When monoclinic H2CdO2 is calculated with DFT-r2SCAN, the conventional cell volume is 199.6 Å³ and the number of atoms in the cell is 20. We ran DFT-r2SCAN on Y2Pd2Pb [No. 127] and found that its conventional cell volume is 225.1 Å³ and its number of formula units Z is 2. We ran DFT-r2SCAN on ZnAsF5 [C2/c] and found that its conventional cell volume is 371.8 Å³ and its number of atoms in the cell is 28. We ran DFT-r2SCAN on MgCrSi4O10 [No. 130] and found that its unit cell volume is 769.4 Å³ and its number of formula units Z is 4.